Calculated properties

Li₆BaBi₂Te (R3m, #160), temperature: 600, bands: hse06, carriers: electrons, doping: 19
functional: r2SCAN's bands fitted to HSE06's (with spin-orbit coupling)
band gap of the bands used, in HSE06 with spin-orbit coupling: 0.32 eV

La₂Pt₃Sb (Fmmm, #69)
functional: DFT (r2SCAN)
electrons per atom (filled shells, La 5d): 1.9
band centre from the Fermi level (filled shells, La 5d): -2.94 eV
electrons per atom (filled shells, La 4f): 0.2
band centre from the Fermi level (filled shells, La 4f): -2.07 eV
electrons per atom (filled shells, Pt 5d): 9.0
band centre from the Fermi level (filled shells, Pt 5d): -3.25 eV

SrPtZn₂Ge (Imm2, #44)
functional: DFT (r2SCAN)
electrons per atom (filled shells, Pt 5d): 9.3
band centre from the Fermi level (filled shells, Pt 5d): -3.24 eV
electrons per atom (filled shells, Zn 3d): 10
band centre from the Fermi level (filled shells, Zn 3d): -7.47 eV
electrons per atom (filled shells, Ge 4s): 1.7
band centre from the Fermi level (filled shells, Ge 4s): -8.81 eV

YNb₂B₆ (P6/mmm, #191)
functional: DFT (r2SCAN)
unscreened plasma energy of free electrons: 5.83 eV
least unscreened plasma energy over polarisations: 5.57 eV
lowest plasmon: 21.05 eV
sunlight absorbed by an opaque piece: 41 %
daylight through a 10 nm film: 26 %
width of hyperbolic range: 0.00 eV

Rb₂Ca₂SbBi (P4mm, #99), cell parameters taken from K₂Ca₂SbBi
functional: DFT-PBEsol
lowest optical phonon at the zone centre (negative if imaginary): 49.00 cm⁻¹
mean electronic relative permittivity: 6.609
long-wavelength refractive index (mean over directions): 2.571

NbMo2Te2Se4 (P3m1)
functional: r2SCAN+rVV10
density: 6.79 g/cm³

YSc₂MgAu₄ (R3̄m, #166)
functional: DFT (r2SCAN)
states at the Fermi level per eV per atom of its element (Y 4d): 0.60
states at the Fermi level per eV per atom of its element (Sc 3d): 0.83
states at the Fermi level per eV per atom of its element (Au 5d): 0.069

Cs₅Au₄I (P4/mmm, #123)
functional: DFT (r2SCAN)
energy above hull: 13 meV/atom
cohesive energy: 2.47 eV/atom
density: 6.38 g/cm³
formation energy with spin-orbit coupling: -0.584 eV/atom

Sr₂NbN₃ (C2/c, #15), Nᵢ defect
functional: r2SCAN with HSE06 band edges
remark: further charges may be stable
transition level above valence band (-1/-3): 3.19 eV
transition level below conduction band (-1/-3): 0.17 eV

manganoblödite (Na₂Mn(SO₄)₂·4H₂O)
functional: r2SCAN+U shifted to the HSE06 gap
refractive index at long wavelengths: 1.53
electronic permittivity: 2.33
refractive index at 589 nm: 1.54
birefringence at long wavelengths: 0.013
birefringence at 589 nm: 0.013
Abbe number: 80

GaS2 (P-1)
functional: r2SCAN+D3(BJ)
formation energy: -0.6 eV per atom

ZnHg2Te3 (I212121)
functional: DFT (r2SCAN)
density: 7.927 g/cm³
mean distance to the nearest neighbour: 2.787 Å
lattice constant a: 4.449 Å
lattice constant b: 7.869 Å
lattice constant c: 20.33 Å
mean distance from Zn to its 4 nearest neighbours: 2.718 Å

cubic TiN(100)/1T-PdTe₂(0001)
functional: r2SCAN+rVV10
work of separation: 1.02 J/m²
shortest distance across: 2.96 Å
contact potential: -2.12 eV

TlUV₂O₈ (P3̄m1, #164)
functional: r2SCAN+U
energy above hull: 0.0 meV/atom
density: 5.01 g/cm³

Mg₂Cu₃As (R3̄m, #166)
functional: DFT (r2SCAN)
lowest optical phonon at the zone centre (negative if imaginary): 87.57 cm⁻¹

SrLaNiO₄ (Cmcm, #63)
functional: r2SCAN+U
bulk modulus: 147 GPa

As₂Se₂S (C2/m, #12), Hᵢ defect, at the chemical potential limit most favorable to the defect
functional: r2SCAN+rVV10 with HSE06 band edges
formation energy with Fermi level at valence band top (charge +1): 0.54 eV
formation energy with Fermi level at valence band top (charge 0): 1.63 eV
formation energy with Fermi level at valence band top (charge -1): 2.21 eV

Mn₂FeCo(100) surface (I4̄m2, #119), t_film = 5.2 Å
functional: PBEsol+DMFT
largest lasting moment of a d shell in the paramagnet: 3.424 μB
largest instantaneous moment of a d shell: 3.608 μB

Lu₂SiSe (R3̄m, #166)
functional: DFT (r2SCAN)
density of states within about 0.2 eV of the Fermi level: 0.162 states/eV per atom
mean Fermi velocity: 5.691 10⁵ m/s
shear modulus (Hill average): 49.69 GPa
Young's modulus (Hill average): 121.1 GPa
elastic constant C11: 129.1 GPa
elastic constant C12: 38.81 GPa

TbRh₃B₂ (P6/mmm, #191)
functional: DFT (r2SCAN)
unscreened plasma energy of free electrons: 4.92 eV
least unscreened plasma energy over polarisations: 3.00 eV
lowest plasmon: 12.96 eV
plasmonic quality −ε1/ε2 at 633 nm: 0.20
sunlight absorbed by an opaque piece: 40 %
daylight through a 10 nm film: 30 %

high-pressure delta-vanadium(V) oxide
functional: DFT (r2SCAN)
gap slope with pressure: 2.4 meV/GPa
calculated gap slope with log volume: -0.30 eV
calculated least direct gap slope with log volume: 0.34 eV
hydrostatic bulk modulus: 123 GPa
lab value: V2O5 (Pmmn): bulk modulus = 50 GPa

hexagonal delafossite YCuO₂, (0001) biaxial strain, ε = -4.5%
functional: GW (G0W0 from r2SCAN)
calculated smallest direct gap: 3.627 eV
median energy of the optical transitions: 7.997 eV

Pd₂Pt₄Ag (C2/m, #12)
functional: DFT (r2SCAN)
interband ε2 (3 eV): 10
interband ε2 (5 eV): 4.6

amorphous Y2O3, Ta on Y's site
functional: hybrid DFT (HSE06)
remark: this method missed its lab check; a learned potential made the glass
standard deviation over sites of the vertical level above valence band (charge +1 to +2): 0.34 eV
standard deviation over sites of the vertical level above valence band (charge -1 to 0): 0.17 eV